Calculated properties

formula  symmetry  theory  cell volume (9 atoms) [Å³]
ZnTl3AsSe4  P1  HSE06  264.7